First-principles data

According to r2SCAN+rVV10, AgSb4 [P21/c, no. 14] has a nearest-neighbour bond length d(Ag–Sb) of 2.82 Å and a Sb–Sb nearest-neighbor distance of 2.85 Å.